Calculated properties

| Compound | Space group | Method | Hyperbolic window width [eV] | avg. Im ε_inter for λ from 800 to 2500 nm |
|---|---|---|---|---|
| CaGeP | P4/nmm | DFT-r2SCAN | 0.71 | 1.8 |
| MgNb2Rh3 | P4/mmm | DFT-r2SCAN | 0.00 | 36 |
| Zr2TiIr2In3 | Amm2 | DFT-r2SCAN | 0.00 | 48 |
| YMg4Ag | Pmma | DFT-r2SCAN | 0.00 | 46 |
| SrCa2Zn2In2 | R-3m | DFT-r2SCAN | 0.00 | 19 |
| La4Pt2Au | I4_1/amd | DFT-r2SCAN | 0.00 | 43 |
| BaAgSi | Immm | DFT-r2SCAN | 0.10 | 19 |
| Ba2Ag3In5 | P-4m2 | DFT-r2SCAN | 0.00 | 33 |